Simulation summary

Within r²SCAN with the gap of HSE06, with independent particles, strontium yttrium tantalum oxide (Sr<sub>2</sub>YTaO<sub>6</sub>) (P2<sub>1</sub>/c) is found to have a largest principal refractive index in the long-wavelength limit of 1.96 and a single-oscillator energy E<sub>0</sub> of 9.8 eV.